Calculated properties

[DFT (r2SCAN)] monoclinic Ag3AlLa2 (space group Cm, #8): N(E_F) = 0.64 per eV per atom
[DFT (r2SCAN)] orthorhombic Ag2PdSc (space group Pmmn, #59): N(E_F) = 0.42 per eV per atom
[DFT (r2SCAN)] Sc3Pd12In (space group P4/mmm): N(E_F) = 0.62 per eV per atom
[DFT (r2SCAN)] orthorhombic BRuTa (space group Pbam, #55): N(E_F) = 0.51 per eV per atom
[DFT (r2SCAN)] tetragonal Au2InZr2 (space group P4/mbm, #127): N(E_F) = 0.50 per eV per atom
[DFT (r2SCAN)] orthorhombic B4NbTi3 (space group Amm2, #38): N(E_F) = 0.45 per eV per atom
[DFT (r2SCAN)] tetragonal CuPtSc2 (space group P4/mmm, #123): N(E_F) = 0.65 per eV per atom
[DFT (r2SCAN)] C15 CaPt2 (space group Fd-3m): N(E_F) = 0.68 per eV per atom
[DFT (r2SCAN)] Ag2BiSnSe4 (space group R3m): N(E_F) = 0.44 per eV per atom
[DFT (r2SCAN)] monoclinic C2Ti2V (space group C2/m, #12): N(E_F) = 0.37 per eV per atom
[DFT (r2SCAN)] orthorhombic BiCu5La12 (space group Immm, #71): N(E_F) = 0.90 per eV per atom
[r2SCAN+rVV10] monoclinic GeLa6Se5 (space group C2/m, #12): N(E_F) = 0.44 per eV per atom
[DFT (r2SCAN)] orthorhombic BaGa2MgPd (space group Imm2, #44): N(E_F) = 0.41 per eV per atom
[DFT (r2SCAN)] monoclinic GaIr2Sr2Zn3 (space group Cm, #8): N(E_F) = 0.49 per eV per atom
[DFT (r2SCAN)] Y3MnCo8 (space group R3m): N(E_F) = 0.82 per eV per atom
[DFT (r2SCAN)] rhombohedral GaPd2Sc4Zn (space group R-3m, #166): N(E_F) = 0.60 per eV per atom
[DFT (r2SCAN)] Fe2Pt (space group I41/amd): N(E_F) = 0.64 per eV per atom
[DFT (r2SCAN)] hexagonal Ni4Si2Zr3 (space group P-62m, #189): N(E_F) = 0.89 per eV per atom
[DFT (r2SCAN)] CrPd9Cu2 (space group P4/mmm): N(E_F) = 1.23 per eV per atom
[DFT (r2SCAN)] orthorhombic C2PSc4 (space group Cmcm, #63): N(E_F) = 0.16 per eV per atom
[DFT (r2SCAN)] YSc2Pt3 (space group P4/mmm): N(E_F) = 0.57 per eV per atom
[DFT (r2SCAN)] RuRhAl2 (space group P4/mmm): N(E_F) = 0.36 per eV per atom
[DFT (r2SCAN)] monoclinic PtSbSn (space group P21/c, #14): N(E_F) = 0.32 per eV per atom
[r2SCAN+rVV10] monoclinic Nb2Te6Zr (space group C2/m, #12): N(E_F) = 0.27 per eV per atom